When AuRhIn2 (space group #123) is calculated with vdW-DF3-opt1, the unit cell volume is 71.64 Å³ and the number of formula units Z is 1.
We ran DFT (r2SCAN) on Ti4AuZn (space group #123) and found that its unit cell volume is 99.01 Å³ and its number of formula units Z is 1.
We ran DFT (r2SCAN) on Cu3GaSe3 (space group #8) and found that its cell volume V is 278.7 Å³ and its number of atoms in the cell is 14.
We ran vdW-DF3-opt2 on Ag3Al2GaS6 (space group #157) and found that its unit-cell volume is 222.1 Å³ and its number of formula units Z is 1.
We ran PET-OMat-S (machine-learned potential) on Lu6P3As2Bi (space group C2/m) and found that its unit cell volume is 558.4 Å³, its number of formula units Z is 2 and its volume per atom is 23.27 Å³.
We ran DFT (r2SCAN) on HfFeCo4 (space group #216) and found that its conventional cell volume (24 atoms) is 301.9 Å³ and its volume per atom is 12.58 Å³.
When Pd3NiGe2Si2 (space group Pm) is calculated with MACE-MPA-0 (machine-learned potential), the unit cell volume (Z = 1) is 119.1 Å³.
We ran DFT (PBEsol) on Cs2InAlBr2Cl4 (space group #139) and found that its unit cell volume is 627.9 Å³ and its number of atoms in the cell is 20.
When HfPd2Cd (space group #225) is calculated with DFT (r2SCAN), the volume of the unit cell (Z = 4) is 275.8 Å³ and the volume per atom is 17.24 Å³.
We ran DFT-LDA on In6AlSb7 (space group #146) and found that its unit cell volume (hexagonal axes) is 1395 Å³, its number of atoms in the cell is 42 and its volume per atom is 33.21 Å³.
We ran hybrid DFT (HSE06) on MgZnSe2 (space group #160) and found that its unit cell volume (hexagonal axes) is 297.0 Å³ and its number of formula units Z is 3.
When HfZrIr2Sb2 (space group #115) is calculated with DFT (r2SCAN), the unit-cell volume (6 atoms) is 125.9 Å³.